At the hybrid DFT (HSE06) level, rhombohedral BiAlO3 shows a volume of the unit cell (hexagonal axes) of 333.3 Å³, a number of atoms in the cell of 30 and a volume per atom of 11.11 Å³.

At the r2SCAN+U+rVV10 level, K2Mn3Br8 in R-3m, rhombohedral shows a volume of the unit cell (hexagonal axes) of 1214 Å³ and a number of formula units Z of 3.

According to DFT (r2SCAN), Al2C in P2_1/c, monoclinic has a volume of the unit cell (Z = 16) of 617.8 Å³.

According to DFT-PBEsol, Cu2HgO3 in C2/m, monoclinic has a volume of the unit cell of 278.7 Å³ and a number of atoms in the cell of 24.

According to DFT (r2SCAN), Ti2VMo2 in I4/mmm, tetragonal has a volume of the unit cell (Z = 2) of 155.8 Å³ and a volume per atom of 15.58 Å³.

According to DFT (LDA), Li2AgBi in Pm-3m, cubic has a volume of the unit cell of 285.3 Å³ and a number of atoms in the cell of 16.

According to r2SCAN+rVV10, C40 VSi2 in P6422 has a volume of the unit cell (9 atoms) of 112.0 Å³ and a volume per atom of 12.44 Å³.

At the DFT (r2SCAN) level, PtGa2Te2 in R-3m shows a volume of the unit cell (hexagonal axes) of 371.8 Å³ and a number of atoms in the cell of 15.

At the DFT (r2SCAN) level, In7GaAl8As16 in P-4, tetragonal shows a volume of the unit cell (32 atoms) of 802.6 Å³.

According to MACE-MPA-0 (machine-learned potential), Pb2Sn2SeS2Te in Pmmm has a volume of the unit cell of 232.4 Å³ and a number of formula units Z of 1.

According to r2SCAN+rVV10, Ac4PbBi3 in Pm-3m, cubic has a volume of the unit cell of 322.9 Å³ and a number of atoms in the cell of 8.

According to DFT-PBEsol, AgAuO in P4/mmm has a volume of the unit cell (3 atoms) of 47.03 Å³.

At the DFT-PBEsol level, 3C-silver shows a volume of the unit cell of 66.57 Å³ and a number of atoms in the cell of 4.

At the SevenNet-l3i5 (machine-learned potential) level, Cd3SeTe2 in P6_3mc, hexagonal shows a volume of the unit cell of 411.7 Å³ and a number of formula units Z of 2.

According to DFT-PBEsol, Cs2H2SSe in P1, triclinic has a volume of the unit cell (6 atoms) of 185.5 Å³.

According to DFT (r2SCAN), Ca3Ag2Au2 in Cmmm, orthorhombic has a volume of the unit cell (14 atoms) of 341.7 Å³.

According to r2SCAN+D4, C4Cl2F6Te in C2/c, monoclinic has a volume of the unit cell of 889.0 Å³ and a number of formula units Z of 4.

According to DFT (LDA), ZrTeBrI in R3m has a volume of the unit cell (hexagonal axes, Z = 3) of 362.7 Å³.

At the SevenNet-l3i5 (machine-learned potential) level, CuNi2O3 in C2/m shows a volume of the unit cell of 227.3 Å³ and a number of formula units Z of 4.

At the DFT (r2SCAN) level, In4PAsBiSb in Pm, monoclinic shows a volume of the unit cell (16 atoms) of 508.5 Å³.

According to DFT (LDA), tantalum phosphide in P-6m2, hexagonal has a volume of the unit cell (Z = 1) of 30.27 Å³.

At the DFT (LDA) level, scandium chloride in R-3, rhombohedral shows a volume of the unit cell (hexagonal axes) of 561.0 Å³ and a number of formula units Z of 6.

According to DFT-PBEsol, lead dioxide in Fm-3m, cubic has a volume of the unit cell of 151.5 Å³, a number of formula units Z of 4 and a volume per atom of 12.63 Å³.

At the WC level, ZrWC in P3m1 shows a volume of the unit cell (Z = 1) of 42.62 Å³ and a volume per atom of 14.21 Å³.

According to optB88-vdW, Mg2ZnSb2 in P3m1, trigonal has a volume of the unit cell (Z = 1) of 126.5 Å³ and a volume per atom of 25.30 Å³.

According to hybrid DFT (HSE06), YAlN2 in P4/mmm, tetragonal has a volume of the unit cell (Z = 1) of 47.72 Å³ and a volume per atom of 11.93 Å³.

According to DFT (r2SCAN), LaY3O6 in Cm has a volume of the unit cell of 285.6 Å³ and a number of atoms in the cell of 20.

According to PET-MAD-S 1.6 (machine-learned potential), In6AsSb5 in Pmm2, orthorhombic has a volume of the unit cell (12 atoms) of 405.4 Å³ and a volume per atom of 33.78 Å³.

According to SevenNet-l3i5 (machine-learned potential), TaNi5 in F-43m has a volume of the unit cell of 284.4 Å³ and a number of atoms in the cell of 24.

At the DFT (r2SCAN) level, NaCaAs in F-43m, cubic shows a volume of the unit cell of 331.6 Å³ and a number of formula units Z of 4.

At the DFT-PBE level, Zn3Tl3Al2GaO12 in Cm, monoclinic shows a volume of the unit cell of 520.5 Å³ and a number of atoms in the cell of 42.

According to PET-OMAD-S (machine-learned potential), Sc2InAlN4 in P2/m, monoclinic has a volume of the unit cell of 86.73 Å³, a number of atoms in the cell of 8 and a volume per atom of 10.84 Å³.